Computed values

Ti3NbMn4 intermetallic (Fmmm, orthorhombic) | PBEsol | energy of formation: -0.27 eV per atom